Calculated properties

iron(III) tantalate (space group Pbcn, No. 60), for T = 600 K by r2SCAN+U => phonon frequency below which 50% of the heat is carried for a grain size of 100 nm 83 cm-1, phonon frequency below which 90% of the heat is carried for a grain size of 100 nm 316 cm-1
silver ditungstate (space group P-1, No. 2) by r2SCAN => theoretical dE_g^dir/d ln V 1.34 eV, B 55.7 GPa